Calculated properties

Within r2SCAN+rVV10 shifted to the HSE06 gap, C22H36N4O8 (P-1, No. 2) is found to have a refractive index at 589 nm for light polarized at 22° to a of 1.55, a refractive index at 589 nm for light polarized at 47° to b of 1.71 and a RI at 589 nm (29° from the c axis) of 1.76. Within r²SCAN, the (110) surface of Heusler ScPd2In (Fm-3m) (6.9 Å film) is found to have a DOS near EF (about ±0.2 eV) of 0.590 states/eV per atom.